DFT results

Task: estimate the HSE06 result for interstitial Tl in TlNdS2 [R-3m] (remark: 4f levels left out).
Answer: (+/0) charge transition level above the VBM 1.42 eV, (+/0) charge transition level below the CBM 0.74 eV, (0/−) charge transition level above the VBM 1.55 eV and (0/−) charge transition level below the CBM 0.60 eV

Q: What does r2SCAN+rVV10 give for Si(SO4)2 [C2/m] (at T = 300 K)?
A: The 100 × F_cubic/F_harmonic at classical thermal displacements is 12, the percent of heat-carrying phonon scattering due to four-phonon processes is 27 and the percentage of lattice thermal conductivity from wave-like tunnelling is 4.

Task: estimate the r²SCAN result for Co7Si [Im-3m].
Answer: net magnetization 1.60 Bohr magnetons per atom

Q: What does HSE06 give for the point defect Hf_Sn in amorphous O60Zn20Sn20 (remark: this method missed its lab check; a learned potential made the glass; only 2 of 6 sites gave a value)?
A: The SD of vertical charge transition level from E_VBM across defect sites (q: 0 → +1) is 0.07 eV.

Task: estimate the r²SCAN result for CrSiAsO [Pmc21].
Answer: root-mean-square displacement of chromium atoms along a at 298 K 0.080 Å, √⟨u_b²⟩ of Cr at 298 K 0.082 Å, root mean square atomic displacement (Cr, ∥ c, 298 K) 0.079 Å, root-mean-square displacement of silicon atoms along a at 298 K 0.087 Å, √⟨u_b²⟩ of Si at 298 K 0.084 Å and root mean square atomic displacement (Si, ∥ c, 298 K) 0.106 Å

Q: What does r²SCAN give for InHf3N2 [P-6m2]?
A: The formation energy per atom is -1.35 eV atom⁻¹.

Task: estimate the r²SCAN result for CaPd3P(011) surface [Aea2] (outermost layer Pd, subsurface 2 Pd, Pd and PdP and, on the other side, outermost layer P, subsurface CaPd).
Answer: average surface formation energy 1.30 J/m² and mean direction-averaged surface stress (tensile positive) 0.9 N/m

Task: estimate the HSE06 result for Na3Dy2AcTe6 [C2/m] (remark: 4f levels left out).
Answer: calculated bandgap energy 2.01 eV